Calculated properties

Compound & Functional & Free energy of grain boundary segregation [eV] & Segregation energy at the most favorable site [eV] & Volume misfit of the solute atom [Å3] \\
\hline
Pb-doped Ni at 400 K & r2SCAN meta-GGA & -1.07 & -1.44 & 11.8 \\
C-doped Ag at 650 K & r2SCAN meta-GGA & -0.191 & -0.491 & 10.6 \\
Ag-doped Ni at 800 K & r2SCAN meta-GGA & -0.606 & -0.917 & 6.73 \\
Br-doped Al at 850 K & r2SCAN meta-GGA & -1.58 & -1.93 & 12.8 \\